{"compound": "AuScGe", "space_group": "P63mc", "system": "-0.5% biaxial strain in the (0001) plane", "method": "DFT (LDA)", "computed electronic band gap [eV]": 0.00}
{"compound": "beryllium metaphosphate", "space_group": "P43212", "method": "DD-r2SCANH", "Eg^dir − Eg (DD-r2SCANH) [eV]": 0.00}
{"compound": "MoSi2-type PdTi2", "space_group": "I4/mmm", "system": "+1.5% biaxial strain in the (001) plane", "method": "MACE-MPA-0 (machine-learned potential)", "lowest q = 0 optical phonon frequency ν_opt (minus sign if imaginary) [cm⁻¹]": 151.6}
{"compound": "SrPbF4", "space_group": "P4/mmm", "method": "PET-OMAD-S (machine-learned potential)", "elastic Debye temperature θD [K]": 263.5}